Crystal	Symmetry	Case	Method	Remark	Result
trigonal BiMgIO$_6$	P312	-	r2SCAN	-	ΔE$_f$ -1.26 eV/atom
rhombohedral Sc$_2$Ni$_{15}$Cu$_2$	R-3m	-	r2SCAN	-	electric field gradient (EFG) V$_{zz}$ at scandium nuclei 2.15 ×10²¹ V/m²; EFG asymmetry parameter η at the Sc site 0.00; Sc quadrupolar coupling magnitude 11.4 MHz; highest nuclear quadrupole resonance frequency of scandium 2.45 MHz; electric field gradient (EFG) V$_{zz}$ at copper nuclei 2.18 ×10²¹ V/m²; EFG asymmetry parameter η at the Cu site 0.00
wolframite-type zinc molybdate	-	-	r2SCAN	-	K$_0$ 148 GPa
monoclinic Sr$_2$Ni$_2$ZrS$_5$	C2/m	-	r2SCAN	-	ΔE$_f$ -1.60 eV/atom
monoclinic Ba$_3$Y$_4$Te$_8$	C2/m	-	r²SCAN+rVV10	-	Fermi-level DOS projected onto Ba 5d orbitals (per eV per Ba atom) 0.30; Fermi-level DOS projected onto Y 4d orbitals (per eV per Y atom) 0.80; Fermi-level DOS projected onto Te 5s orbitals (per eV per Te atom) 0.003; Fermi-level DOS projected onto Te 5p orbitals (per eV per Te atom) 0.046
amorphous SrTiO3	-	N on O's site, mean over sites, Fermi level at the valence band's top, against N2 molecules and O2 molecules	HSE06	this method failed its lab check; a learned potential made the glass	defect formation energy E$_f$ in the +1 charge state 2.71 eV; defect formation energy E$_f$ in the 0 charge state 5.34 eV; defect formation energy E$_f$ in the -1 charge state 7.38 eV
O′3-type Na$_3$Co$_2$SbO$_6$	-	-	r²SCAN+U	-	c$_V$(298 K) 0.595 kJ/(kg K)
monoclinic Ba$_3$CaAg$_2$	C2/m	-	r2SCAN	-	ΔE$_f$ -0.18 eV/atom
trigonal palladium trifluoride (PdF$_3$)	P321	Au replacing Pd ($\mathrm{Au_{Pd}}$) (site 1 of 2), on 1 of 9 sublattice sites	HSE06	doubtful: the cell isn't fully relaxed	substitutional energy 1.41 eV
(0001) epsilon-Mg$_{23}$Al$_{30}$ surface	-	Mg termination above 3 Al	r2SCAN	-	work function φ 3.79 eV
V4CoGa3	P-4m2	-	r2SCAN	-	ΔE$_f$ -0.22 eV/atom
monoclinic CrV$_2$Se$_6$	C2/m	-	r²SCAN+rVV10	-	logarithmic volume derivative of the magnetic moment 0.33; B 32.9 GPa